Computed values

According to r2SCAN, CaMg$_{3}$Cu [Cmmm] has an imaginary dielectric function ε$_{2}$ (interband only) at 3 eV of 3.8 and an imaginary dielectric function ε$_{2}$ (interband only) at 5 eV of 2.6.
According to r2SCAN, La$_{4}$Ag$_{2}$Au$_{5}$ [P2/m] has an average Bader volume per La atom of 22.5 Å³, an average Bader volume per Ag atom of 24.3 Å³ and an average Bader volume per Au atom of 28.3 Å³.
At the r2SCAN+U level, Cu$_{2}$NpRuO$_{8}$ [Cmmm] shows an E_above_hull of 32 meV per atom, a calculated density of 7.35 g/cm3 and a formation energy per atom including spin-orbit coupling of -1.625 eV/atom.
At the r2SCAN+rVV10 level, C12H28O4P2PtS4 [P-1] shows a Pugh's ductility index (B/G) of 2.25, a v$_{l}$ of 2.78 km s⁻¹, a shear sound velocity of 1.47 km s⁻¹, a mean sound velocity v$_{m}$ of 1.64 km s⁻¹, a θ$_{D}$ of 225 K and a theoretical minimum κ$_{L}$ of 0.67 W/mK.